Within r²SCAN+rVV10 with independent particles and HSE06's gap, at long wavelengths, tetragonal Al2SiTe [I-42d, No. 122] is found to have a static birefringence Δn (IPA) of 0.020 and an independent-particle refractive index in the long-wavelength limit of 3.07.